BaSr3Au4Sb4 [C2/m, #12] was studied in PET-OMat-S (machine-learned potential), where its G_VRH equals 24.94 GPa, its aggregate Young's modulus Y (VRH) equals 63.28 GPa, its Poisson's ratio ν_H in the Hill approximation equals 0.269, its longitudinal wave speed c_L in a polycrystal equals 3.180 km s⁻¹, its v_t (polycrystal) equals 1.789 km s⁻¹ and its Debye characteristic temperature from elastic data equals 191.2 K.

Within r²SCAN, Zr3RhIrIn3 [P-6, #174] is found to have an electronic density of states N(E_F) with SO coupling of 0.34 per eV per atom.

Within r2SCAN+rVV10, the (331) surface of Cs2GeCl6 [Fm-3m] (ending in 2 Cl over CsCl) is found to have an offset of occupied surface levels above the VB edge of 0.25 eV and a mean tensile surface stress (τ_11 + τ_22)/2 of 0.0 N/m.

Cr4Ru [I4/m] (+2% biaxial strain in the (001) plane) was studied in PET-OMAD-S (machine-learned potential), where its E_strain equals 12.75 meV per atom and its ⟨σ_∥⟩ (tension positive) equals 8.676 GPa.

Nb6Cr7 [R-3m, #166] was studied in r²SCAN, where its ΔE_f equals 0.16 eV/atom.

Interstitial P in MgGeP2 [I-42d] (in the growth that favours it most) was studied in r2SCAN with HSE06 band edges, where its formation energy (charge +3, Fermi level at VBM) equals 1.59 eV, its formation energy (charge +2, Fermi level at VBM) equals 1.97 eV, its formation energy (charge +1, Fermi level at VBM) equals 1.71 eV, its formation energy (charge 0, Fermi level at VBM) equals 2.51 eV, its formation energy (charge -1, Fermi level at VBM) equals 3.64 eV and its formation energy (charge -2, Fermi level at VBM) equals 6.21 eV.

Within r2SCAN+rVV10, magnesium thiogallate [R-3m, #166] (at 600 K) is found to have a lattice thermal conductivity along the a axis of 10 W m-1 K-1, a lattice contribution to the b-axis thermal conductivity of 10 W m-1 K-1 and a κ_ph ∥ c of 1.5 W m-1 K-1.

IrGaGe2 [Cmcm] was studied in r²SCAN, where its elastic constant C44 equals 85.3 GPa, its elastic constant C55 equals 52.8 GPa and its elastic constant C66 equals 57.0 GPa.

Within r²SCAN, NaEuAsS4 [Ama2, #40] (at 300 K) is found to have a lattice thermal conductivity along the a axis of 0.54 W m-1 K-1, a lattice contribution to the b-axis thermal conductivity of 0.63 W m-1 K-1 and a κ_ph ∥ c of 0.56 W m-1 K-1.

SrMgRhZn2 [P4/mmm] was studied in r²SCAN, where its real part of the relative permittivity at 633 nm equals 4.6 and its imaginary relative permittivity (2nk) at 633 nm equals 10.

NaLi2TiCl6 [P1, #1] was studied in r2SCAN+U, where its E_VBM − E_VBM(opposite spin) equals 1.71 eV and its energy separation between the spin-up and spin-down conduction band minima equals 0.65 eV.

Ba6AgAu2N [R3, #146] was studied in r²SCAN (remark: metallic, and in good metals electrons carry most of the heat), where its B/G ratio equals 3.13, its compressional wave velocity equals 2.41 km s⁻¹, its speed of sound (transverse waves) equals 1.14 km s⁻¹, its average speed of sound equals 1.28 km s⁻¹, its Debye temp. equals 112 K and its minimum phonon thermal conductivity equals 0.22 W m-1 K-1.